{"compound": "weberite-type CrMgAg2F7", "method": "hybrid DFT (HSE06)", "computed minimum direct band gap [eV]": 3.96}
{"compound": "Li15Mg9Pd11AgSn12", "space_group": "P3m1", "system": "wavelength: 633, thickness: 10", "method": "r2SCAN+rVV10", "lowest plasma energy ħω_p over all polarisations [eV]": 5.49, "intermediate-to-maximum principal plasma frequency ratio": 1, "photon-energy span of the optically clear window above the lowest-lying plasmon mode [eV]": 0.09, "reflectance at 633 nm [%]": 71, "localized surface plasmon resonance quality factor −ε_1/ε_2 at 633 nm": 2.26, "lightness in CIE L*a*b* colour space": 55}
{"compound": "AgAuAl", "space_group": "P-6m2", "method": "DFT (r2SCAN)", "ratio of absorption cross-section to particle volume for a small sphere suspended in water at wavelengths of 400 to 700 nm [μm²/μm³]": 13, "ratio of absorption cross-section to particle volume for a small sphere suspended in water at wavelengths of 700 to 1350 nm [μm²/μm³]": 4.1}
{"compound": "Cr3MnAl2", "space_group": "P4mm", "method": "DFT (r2SCAN)", "site magnetic moment (max.) [μB]": 3.33, "magnetization [T]": 0.10, "magnitude of the spin polarization at the Fermi level [%]": 8}
{"compound": "As10Te3", "space_group": "No. 166", "method": "r2SCAN+rVV10", "arsenic 4s density of states at the Fermi energy per eV per arsenic atom": 0.015, "arsenic 4p density of states at the Fermi energy per eV per arsenic atom": 0.079, "tellurium 5s density of states at the Fermi energy per eV per tellurium atom": 0.010, "tellurium 5p density of states at the Fermi energy per eV per tellurium atom": 0.050}
{"compound": "Mn3Rh2Pt", "space_group": "P-3m1", "method": "DFT (r2SCAN)", "shortest Mn–Rh bond length [Å]": 2.62, "shortest Mn–Pt bond length [Å]": 2.65}
{"compound": "BaGeSb", "space_group": "No. 187", "method": "r2SCAN+rVV10", "density of states at the Fermi level [per eV per atom]": 0.43}
{"compound": "ordered Ba0.25Sr0.75O", "space_group": "No. 221", "method": "hybrid DFT (HSE06)", "computed bandgap energy [eV]": 3.9}
{"compound": "Pu3UTl3Te8", "space_group": "No. 166", "method": "r2SCAN+rVV10", "mean net atomic charge of Tl from Bader analysis [e]": 0.50, "mean net atomic charge of U from Bader analysis [e]": 1.75, "mean net atomic charge of Pu from Bader analysis [e]": 1.57, "mean net atomic charge of Te from Bader analysis [e]": -1.00}
{"compound": "Sm3WO6(BO3)", "space_group": "P63", "method": "DFT (r2SCAN)", "VB1–VB2 splitting [eV]": 0.00}
{"compound": "Ir3Hf", "space_group": "No. 221", "system": "+2.25% shear strain between [001] and [110]", "method": "hybrid DFT (HSE06)", "computed bandgap energy [eV]": 0.0}
{"compound": "In3ZnMg2Sr2Si4", "space_group": "No. 8", "method": "hybrid DFT (HSE06)", "computed bandgap energy [eV]": 0.0}
{"compound": "PuSm3Cs3S8", "space_group": "No. 166", "method": "r2SCAN+rVV10", "VB effective density of states at 300 K [cm⁻³]": 6.8e+19, "ΔE to next VB (same spin) [eV]": 0.00, "separation of the valence-band edges of the two spin channels [eV]": 0.42}
{"compound": "NiAg2F5", "space_group": "No. 55", "method": "r2SCAN+U", "heat of formation [eV atom⁻¹]": -1.6}
{"compound": "PdRb2Cl2F4", "space_group": "No. 139", "method": "r2SCAN shifted to the HSE06 gap", "photon energy at which the direct absorption coefficient reaches 1 μm⁻¹ [eV]": 3.77, "computed blueshift of the absorption onset from the bandgap [eV]": 0.91, "photon energy at which the direct absorption coefficient reaches 10 μm⁻¹ [eV]": 3.86, "linear absorption coefficient (direct transitions, 589 nm) [per μm]": 0.00, "ideal PCE at 0.5 μm absorber thickness (direct transitions only) [%]": 1.4}
{"compound": "ordered Cd0.5Zn0.5S", "space_group": "No. 115", "system": "Cd_Zn, in the growth that favours it most", "method": "r2SCAN with HSE06 band edges", "defect formation energy with E_F halfway between the VBM and CBM [eV]": 0.01}
{"compound": "Zn5Te4S", "space_group": "Imm2", "system": "Zn vacancy, site 2a at 0 0 0", "method": "r2SCAN+rVV10 with HSE06 band edges", "remark": "further charges may be stable", "number of unpaired electrons in the -1 charge state": 1, "number of unpaired electrons in the -2 charge state": 0.00}
{"compound": "HfTi2ZrO8", "space_group": "Imm2", "method": "DFT (PBEsol)", "heat of formation [eV atom⁻¹]": -3.3}
{"compound": "NiScBC", "space_group": "No. 129", "method": "DFT (r2SCAN)", "heat of formation [eV atom⁻¹]": -0.6}
{"compound": "Cu2ZrSe2S", "space_group": "C2/m", "system": "electrons", "method": "HSE06+SOC", "absolute Seebeck coefficient S(T = 900 K) at doping level N = 1e+18 cm⁻³ [uV/K]": -628, "absolute Seebeck coefficient S(T = 900 K) at doping level N = 1e+19 cm⁻³ [uV/K]": -444, "absolute Seebeck coefficient S(T = 900 K) at doping level N = 1e+20 cm⁻³ [uV/K]": -250, "absolute Seebeck coefficient S(T = 900 K) at doping level N = 1e+21 cm⁻³ [uV/K]": -66}
{"compound": "NbTe3", "space_group": "No. 11", "method": "r2SCAN+rVV10", "ε″ (interband, 0.5 eV)": 30, "ε″ (interband, 0.75 eV)": 17, "ε″ (interband, 1 eV)": 11, "ε″ (interband, 1.25 eV)": 9.4, "ε″ (interband, 1.5 eV)": 9.6, "ε″ (interband, 2 eV)": 10}
{"compound": "rock-salt PbSe", "space_group": "Fm-3m", "system": "-1% biaxial strain in the (110) plane", "method": "DD-r2SCANH+SOC", "remark": "doubtful: the gap is so narrow that the bands may be crossed or inverted", "computed E_g (direct) [eV]": 0.096, "experiment": "unstrained PbSe (rocksalt, Fm-3m): smallest direct gap = 0.29 eV (300 K)"}
{"compound": "CaZr(AsO4)2", "space_group": "I-4m2", "method": "DFT (r2SCAN)", "occupation n_2p per O atom": 5.0, "mean energy of the filled oxygen 2p states measured from the valence band edge [eV]": -2.11}
{"compound": "KTaWSi4N8", "space_group": "Pmc21", "method": "hybrid DFT (HSE06)", "computed bandgap energy [eV]": 0.9}